Computed values

Within r²SCAN+rVV10, Na<sub>2</sub>LiSb in P6<sub>3</sub>/mmc is found to have a volume of the conventional unit cell of 203.3 Å³, a number of atoms in the cell of 8 and a volume per atom of 25.41 Å³.

Within PET-OMat-S (machine-learned potential), β-cesium chloride is found to have a volume of the conventional unit cell (8 atoms) of 355.1 Å³ and a volume per atom of 44.39 Å³.